DFT results

| formula | symmetry | functional | result |
|---|---|---|---|
| SrIF | No. 166 | vdW-DF-cx | volume of the unit cell (hexagonal axes, Z = 6) 521.6 Å³ |
| TaCo₅Al₄ | No. 123 | MACE-MPA-0 (machine-learned potential) | unit cell volume (10 atoms) 121.5 Å³ |
| Ga4PAs3 | P-4m2 | DFT (PBEsol) | volume of the conventional unit cell 175.9 Å³; number of formula units Z 1 |
| Ba₂SeS₂ | No. 36 | r2SCAN meta-GGA | unit cell volume 612.6 Å³; number of formula units Z 4 |
| Mg4S2I3Br | Cm | HSE06+D3(BJ) | conventional cell volume (20 atoms) 490.5 Å³; volume per atom 24.52 Å³ |
| CoNiCu | No. 99 | HISS | cell volume V 72.13 Å³; number of formula units Z 2 |
| GeSiO₄ | No. 113 | PET-OMAD-S (machine-learned potential) | cell volume 103.3 Å³; number of formula units Z 2; volume per atom 8.612 Å³ |
| Ti3InN | Pm-3m | r2SCAN meta-GGA | conventional cell volume (Z = 1) 73.44 Å³ |
| CuCoS2 | P21/m | DFT (PBEsol) | volume of the conventional unit cell 124.1 Å³; number of atoms in the cell 8 |
| ZrSn3S7Se | P3m1 | DFT-LDA | conventional cell volume (Z = 1) 261.7 Å³; volume per atom 21.81 Å³ |
| Cs₄MgF₆ | No. 167 | r2SCAN+rVV10 | volume of the unit cell (hexagonal axes) 1417 Å³; number of formula units Z 6 |
| RaFeF₆ | No. 12 | r2SCAN+U | cell volume 237.1 Å³; number of formula units Z 2 |
| W2RuAg | Cmmm | DFT (PBEsol) | volume of the unit cell (8 atoms) 120.5 Å³ |
| LiCaGa | No. 187 | DFT (PBEsol) | unit cell volume (Z = 3) 202.1 Å³; volume per atom 22.46 Å³ |
| YLa₂O₄Cl | No. 123 | SevenNet-l3i5 (machine-learned potential) | volume of the conventional unit cell (8 atoms) 151.7 Å³; volume per atom 18.96 Å³ |
| NbGe₃ | No. 3 | r2SCAN meta-GGA | cell volume V (80 atoms) 1440 Å³ |